Computed values

| compound | space group | functional | result |
|---|---|---|---|
| GeIrSe4 | C2/m | r2SCAN+rVV10 | volume of the conventional unit cell 260.4 Å³; number of formula units Z 2 |
| Nb3Rh | Pm-3n | PBE | unit-cell volume (8 atoms) 137.8 Å³ |
| RbZnAlBr6 | P312 | PBEsol | unit cell volume 290.0 Å³; number of atoms in the cell 9 |
| TeSe | Fm-3m | r2SCAN-L | cell volume V (Z = 4) 219.9 Å³ |
| Ba2TaO4 | I4/mmm | r2SCAN | cell volume (14 atoms) 224.1 Å³ |
| Hf2AlB6 | P6/mmm | PET-OMat-S (machine-learned potential) | cell volume 85.86 Å³; number of formula units Z 1 |
| RbBa2TlI6 | R3 | PET-MAD-S 1.6 (machine-learned potential) | unit-cell volume (hexagonal axes, Z = 3) 1610 Å³ |
| Ba2CdAs2 | Ibam | PET-OMAD-S (machine-learned potential) | cell volume 635.2 Å³; number of atoms in the cell 20 |